{"compound": "hcp Au", "space_group": "No. 194", "method": "DFT (PBEsol)", "wavenumber of the lowest-lying optical phonon at the Brillouin zone centre (negative if imaginary) [cm-1]": 39.68, "α_V/3 (300 K) [×10⁻⁶ K⁻¹]": 14.84, "Grüneisen parameter at 300 K": 3.194, "constant-pressure heat capacity at 300 K [J/(mol K)]": 25.78, "S(298.15 K) [J/(mol K)]": 48.28, "experiment": "Au (Fm-3m): linear thermal expansion coefficient = 14.2 10⁻⁶/K (annealed); Au (fcc, Fm-3m): Grüneisen parameter = 3.03 (298 K, from expansion, compressibility and heat capacity), standard entropy = 11.32 cal/(mol K); Au (phase not stated): heat capacity = 25.4 J/(mol K) (293 K, listed as c_v)"}
{"compound": "Ag2InGe", "space_group": "No. 11", "method": "PET-MAD, harmonic, on a structure that the potential relaxed and DFT didn't", "upper-to-lower edge frequency ratio of the lowest phonon band gap (machine-learning potential, 1 if no gap)": 1, "vibrational zero-point energy calculated with a machine learning force field [meV atom⁻¹]": 21.4, "MLIP vibrational entropy S_vib at 298 K [J/(mol K)]": 174.8}
{"compound": "Ni5O4(AsO4)2", "space_group": "No. 12", "method": "r2SCAN meta-GGA", "E_hull [meV atom⁻¹]": 39, "crystal binding energy relative to isolated atoms [eV per atom]": 4.47, "electronic density of states at the Fermi level N(E_F) [per eV per atom]": 0.24, "band-structure Sommerfeld coefficient γ_band [mJ/(mol K²)]": 10.8, "ρ_calc [g cm⁻³]": 5.27}
{"compound": "TaRh2Cu", "space_group": "No. 123", "method": "r2SCAN meta-GGA", "E_hull [meV atom⁻¹]": 0.0, "crystal binding energy relative to isolated atoms [eV per atom]": 6.18, "electronic density of states at the Fermi level N(E_F) [per eV per atom]": 0.14, "band-structure Sommerfeld coefficient γ_band [mJ/(mol K²)]": 1.36, "ρ_calc [g cm⁻³]": 13.35, "spin-orbit-corrected formation energy per atom [eV per atom]": -0.495}
{"compound": "Dy4MgRh", "space_group": "No. 216", "method": "r2SCAN meta-GGA", "E_hull [meV atom⁻¹]": 0.0, "electronic density of states at the Fermi level N(E_F) [per eV per atom]": 0.88, "band-structure Sommerfeld coefficient γ_band [mJ/(mol K²)]": 12.36, "ρ_calc [g cm⁻³]": 8.10}
{"compound": "SrMg2ZnIn4", "space_group": "No. 166", "method": "r2SCAN meta-GGA", "E_hull [meV atom⁻¹]": 127, "crystal binding energy relative to isolated atoms [eV per atom]": 2.24, "electronic density of states at the Fermi level N(E_F) [per eV per atom]": 0.31, "band-structure Sommerfeld coefficient γ_band [mJ/(mol K²)]": 5.84, "ρ_calc [g cm⁻³]": 5.37}
{"compound": "ZnBeSe2", "space_group": "No. 33", "method": "r2SCAN meta-GGA", "isochoric heat capacity C_V at T = 50 K [J/(mol K)]": 23.6, "isochoric heat capacity C_V at T = 100 K [J/(mol K)]": 51.2, "isochoric heat capacity C_V at T = 200 K [J/(mol K)]": 76.8, "isochoric heat capacity C_V at T = 298 K [J/(mol K)]": 87.2, "isochoric heat capacity C_V at T = 600 K [J/(mol K)]": 96.4, "isochoric heat capacity C_V at T = 1000 K [J/(mol K)]": 98.4}
{"compound": "IrAuZn2", "space_group": "No. 139", "method": "r2SCAN meta-GGA", "E_hull [meV atom⁻¹]": 33, "crystal binding energy relative to isolated atoms [eV per atom]": 3.59, "electronic density of states at the Fermi level N(E_F) [per eV per atom]": 0.25, "band-structure Sommerfeld coefficient γ_band [mJ/(mol K²)]": 2.32, "ρ_calc [g cm⁻³]": 14.97, "spin-orbit-corrected formation energy per atom [eV per atom]": -0.213}
{"compound": "Tl3Ce3GeSe8", "space_group": "No. 166", "method": "r2SCAN+rVV10", "E_hull [meV atom⁻¹]": 96, "crystal binding energy relative to isolated atoms [eV per atom]": 4.29, "electronic density of states at the Fermi level N(E_F) [per eV per atom]": 0.94, "band-structure Sommerfeld coefficient γ_band [mJ/(mol K²)]": 33.1, "ρ_calc [g cm⁻³]": 6.23, "spin-orbit-corrected formation energy per atom [eV per atom]": -1.213}
{"compound": "Sr2CaCoS6", "space_group": "No. 14", "system": "on the lattice of Sr2CaIrS6", "method": "PBEsol+DMFT", "Sommerfeld constant [mJ/(mol K²)]": 85.34}
{"compound": "SrNi2Cu3", "space_group": "No. 191", "method": "r2SCAN meta-GGA", "E_hull [meV atom⁻¹]": 37, "crystal binding energy relative to isolated atoms [eV per atom]": 3.80, "electronic density of states at the Fermi level N(E_F) [per eV per atom]": 0.44, "band-structure Sommerfeld coefficient γ_band [mJ/(mol K²)]": 6.24, "ρ_calc [g cm⁻³]": 7.38}
{"compound": "WB2", "space_group": "No. 194", "method": "a learned potential, harmonic, at constant volume, without any electrons' part, on a structure that the potential relaxed and DFT didn't", "harmonic heat capacity at 298 K by a learned potential [J/(mol K)]": 47.1}
{"compound": "ordered Sn0.75Si0.25O2", "space_group": "No. 65", "method": "r2SCAN meta-GGA", "wavenumber of the lowest-lying optical phonon at the Brillouin zone centre (negative if imaginary) [cm-1]": 133.7, "α_V/3 (300 K) [×10⁻⁶ K⁻¹]": 3.706, "Grüneisen parameter at 300 K": 0.943, "constant-pressure heat capacity at 300 K [J/(mol K)]": 52.71, "S(298.15 K) [J/(mol K)]": 45.42}
{"compound": "amorphous iron-boron (88 at.% Fe and 12 at.% B)", "method": "r2SCAN meta-GGA", "remark": "a learned potential made the glass", "S_vib(300 K) [k_B per atom]": 3.22, "zero-point energy per atom [meV atom⁻¹]": 43.7}
{"compound": "Co5FeS8", "space_group": "No. 216", "method": "r2SCAN meta-GGA", "phonon entropy S_ph(50 K) [J/(mol K)]": 13, "phonon entropy S_ph(100 K) [J/(mol K)]": 63, "phonon entropy S_ph(200 K) [J/(mol K)]": 197, "phonon entropy S_ph(298 K) [J/(mol K)]": 309, "phonon entropy S_ph(600 K) [J/(mol K)]": 535, "phonon entropy S_ph(1000 K) [J/(mol K)]": 708}
{"compound": "CoPdSi", "space_group": "No. 129", "method": "PBEsol+DMFT", "Sommerfeld constant [mJ/(mol K²)]": 7.152}
{"compound": "amorphous Sn40Zn36In24 oxide", "method": "r2SCAN+rVV10", "remark": "a learned potential made the glass", "S_vib(300 K) [k_B per atom]": 2.59, "zero-point energy per atom [meV atom⁻¹]": 63.1}
{"compound": "HfNb4In", "space_group": "Cmmm", "method": "r2SCAN meta-GGA", "E_hull [meV atom⁻¹]": 91, "crystal binding energy relative to isolated atoms [eV per atom]": 5.75, "electronic density of states at the Fermi level N(E_F) [per eV per atom]": 0.70, "band-structure Sommerfeld coefficient γ_band [mJ/(mol K²)]": 9.90, "ρ_calc [g cm⁻³]": 9.43, "spin-orbit-corrected formation energy per atom [eV per atom]": -0.004}
{"compound": "wakefieldite (YVO4)", "method": "PET-OMAD-S (machine-learned potential)", "α_V/3 (300 K) [×10⁻⁶ K⁻¹]": 4.027, "Grüneisen parameter at 300 K": 0.673, "constant-pressure heat capacity at 300 K [J/(mol K)]": 112.26, "S(298.15 K) [J/(mol K)]": 116.22, "experiment": "linear thermal expansion coefficient = 7.3 10⁻⁶/K, heat capacity = 115 J/(mol K) (zircon, 298 K)"}
{"compound": "KCu2VS4", "space_group": "No. 40", "method": "r2SCAN meta-GGA", "phonon entropy S_ph(50 K) [J/(mol K)]": 36.8, "phonon entropy S_ph(100 K) [J/(mol K)]": 92.8, "phonon entropy S_ph(200 K) [J/(mol K)]": 186.4, "phonon entropy S_ph(298 K) [J/(mol K)]": 253.6, "phonon entropy S_ph(600 K) [J/(mol K)]": 384.8, "phonon entropy S_ph(1000 K) [J/(mol K)]": 484.8}
{"compound": "K2CeThTe4", "space_group": "No. 10", "method": "r2SCAN+rVV10", "crystal binding energy relative to isolated atoms [eV per atom]": 4.34, "electronic density of states at the Fermi level N(E_F) [per eV per atom]": 0.70, "band-structure Sommerfeld coefficient γ_band [mJ/(mol K²)]": 13.12, "ρ_calc [g cm⁻³]": 5.42, "spin-orbit-corrected formation energy per atom [eV per atom]": -1.513}
{"compound": "Ba2Rh2Sb", "space_group": "No. 15", "method": "r2SCAN+rVV10", "E_hull [meV atom⁻¹]": 78, "crystal binding energy relative to isolated atoms [eV per atom]": 4.41, "electronic density of states at the Fermi level N(E_F) [per eV per atom]": 0.20, "band-structure Sommerfeld coefficient γ_band [mJ/(mol K²)]": 2.30, "ρ_calc [g cm⁻³]": 7.71, "spin-orbit-corrected formation energy per atom [eV per atom]": -0.626}
{"compound": "Zr2AuGa2", "space_group": "No. 127", "method": "r2SCAN meta-GGA", "E_hull [meV atom⁻¹]": 5, "crystal binding energy relative to isolated atoms [eV per atom]": 4.79, "electronic density of states at the Fermi level N(E_F) [per eV per atom]": 0.29, "band-structure Sommerfeld coefficient γ_band [mJ/(mol K²)]": 3.35, "ρ_calc [g cm⁻³]": 9.37, "spin-orbit-corrected formation energy per atom [eV per atom]": -0.711}
{"compound": "amorphous Mo61Ti26Al13", "method": "r2SCAN meta-GGA", "remark": "a learned potential made the glass; some cells are partly ordered", "density of states N(E_F) [per eV per atom]": 0.83, "noninteracting Sommerfeld coefficient [×10⁻⁴ k_B/K per atom]": 2.4}
{"compound": "amorphous Zn35.1Si9.9O55", "method": "r2SCAN+rVV10", "remark": "a learned potential made the glass", "S_vib(300 K) [k_B per atom]": 2.53, "zero-point energy per atom [meV atom⁻¹]": 71.1}
{"compound": "AgZnAsS3", "space_group": "No. 9", "method": "r2SCAN meta-GGA", "phonon entropy S_ph(50 K) [J/(mol K)]": 32.4, "phonon entropy S_ph(100 K) [J/(mol K)]": 79.2, "phonon entropy S_ph(200 K) [J/(mol K)]": 154.8, "phonon entropy S_ph(298 K) [J/(mol K)]": 207.6, "phonon entropy S_ph(600 K) [J/(mol K)]": 307.2, "phonon entropy S_ph(1000 K) [J/(mol K)]": 382.8}
{"compound": "TiCo3", "space_group": "R-3m", "method": "PBEsol+DMFT", "Sommerfeld constant [mJ/(mol K²)]": 24.972}
{"compound": "baghdadite (Ca3ZrSi2O9)", "method": "r2SCAN meta-GGA", "isochoric heat capacity C_V at T = 50 K [J/(mol K)]": 36, "isochoric heat capacity C_V at T = 100 K [J/(mol K)]": 110, "isochoric heat capacity C_V at T = 200 K [J/(mol K)]": 213, "isochoric heat capacity C_V at T = 298 K [J/(mol K)]": 268, "isochoric heat capacity C_V at T = 600 K [J/(mol K)]": 336, "isochoric heat capacity C_V at T = 1000 K [J/(mol K)]": 358}
{"compound": "Chevrel-phase BaMo6Se8", "method": "r2SCAN meta-GGA", "E_hull [meV atom⁻¹]": 8, "crystal binding energy relative to isolated atoms [eV per atom]": 4.60, "electronic density of states at the Fermi level N(E_F) [per eV per atom]": 0.54, "band-structure Sommerfeld coefficient γ_band [mJ/(mol K²)]": 19.2, "ρ_calc [g cm⁻³]": 6.61}
{"compound": "Sc2SnS", "space_group": "R-3m", "method": "r2SCAN meta-GGA", "E_hull [meV atom⁻¹]": 81, "crystal binding energy relative to isolated atoms [eV per atom]": 4.92, "electronic density of states at the Fermi level N(E_F) [per eV per atom]": 0.60, "band-structure Sommerfeld coefficient γ_band [mJ/(mol K²)]": 5.68, "ρ_calc [g cm⁻³]": 4.81, "spin-orbit-corrected formation energy per atom [eV per atom]": -1.352}
{"compound": "Pd6Ag5Al", "space_group": "Cmmm", "method": "r2SCAN meta-GGA", "E_hull [meV atom⁻¹]": 22, "crystal binding energy relative to isolated atoms [eV per atom]": 3.79, "electronic density of states at the Fermi level N(E_F) [per eV per atom]": 0.20, "band-structure Sommerfeld coefficient γ_band [mJ/(mol K²)]": 5.6, "ρ_calc [g cm⁻³]": 10.57}
{"compound": "Ta11Nb5", "space_group": "Pm", "method": "r2SCAN meta-GGA", "E_hull [meV atom⁻¹]": 8, "crystal binding energy relative to isolated atoms [eV per atom]": 7.48, "electronic density of states at the Fermi level N(E_F) [per eV per atom]": 1.29, "band-structure Sommerfeld coefficient γ_band [mJ/(mol K²)]": 48.5, "ρ_calc [g cm⁻³]": 14.14, "spin-orbit-corrected formation energy per atom [eV per atom]": -0.002}